Simulation summary

At the MS1 level, ordered Sn₂SiTe₀.₅Se₀.₅ [P-6m2, no. 187] shows a density of states N(E) averaged over approximately E_F ± 0.2 eV of 0.388 states/eV per atom.

At the HSE06 level, the (001) facet of As₃SbTe₆ [P2₁/m, no. 11] (outermost layer Te, subsurface As, from the bulk band edges) shows an E_vac − E_VBM of 4.93 eV.

According to r2SCAN, Au₅Sn₃Sr₂ [Ibam, no. 72] has a calculated band gap in the presence of spin-orbit coupling of 0.00 eV.

At the r2SCAN level, La substituting for Y (next to 4 Pt and 8 Si) in Y2PtSi3 [Fmmm] (1 in 8) shows an a-axis length of 8.114 Å, a lattice parameter b of 8.334 Å, a lattice constant c of 14.08 Å, a ⟨d⟩ from the doped site to its 12 NNs of 3.172 Å and a relative change in mean atomic volume of 1.698 %.

At the PBEsol+D3(BJ) level, ordered Cd₀.₈Zn₀.₂S [I-4, no. 82] shows a harmonic average of the effective mass of holes over crystal directions of 0.300 m_e.

At the r2SCAN level, Ga₂NiRhY [P4/nmm, no. 129] shows a Drude plasma frequency of 4.42 eV, a Fermi velocity v_F (rms) of 4.96 ×10⁵ m/s, a ρ_0λ product of 13.2 ×10⁻¹⁶ Ω m², a minimum unscreened plasma frequency of 3.51 eV, a plasma frequency along the direction where it is highest of 4.81 eV and a best-axis ρλ of 11.1 ×10⁻¹⁶ Ω m².

According to PBEsol, AuScSe₂ [P-3m1, no. 164] has a heat of formation of -0.92 eV atom⁻¹.

At the PBEsol+U level, BaCoF₄ [Cc, no. 9] shows a static k value of 12.9.